First-principles data

Compound; Symmetry; Functional; Result
BaGe2Pt3; P6/mmm; OFR2; "volume of the unit cell 116.3 Å³; number of atoms in the cell 6"
Ag15Ga16KS8Se24; P1; HSE06; "volume of the unit cell 1571 Å³; number of formula units Z 1"
S2Se5Sn4Te; P3m1; LDA; "volume of the unit cell 291.7 Å³; number of formula units Z 1"
GeS3Sn; P21/c; AM05; "volume of the unit cell 549.6 Å³; number of atoms in the cell 20"
BaNa2O; P4/nmm; r²SCAN; "volume of the unit cell 465.1 Å³; number of atoms in the cell 16"
Co2FeHf; R-3m; r²SCAN; "volume of the unit cell (hexagonal axes) 482.0 Å³; number of formula units Z 9; volume per atom 13.39 Å³"
Bi2OSe2; C2/m; rVV10; volume of the unit cell (20 atoms) 524.6 Å³
CuEuFS; P4/nmm; SevenNet-l3i5 (machine-learned potential); volume of the unit cell (Z = 2) 133.1 Å³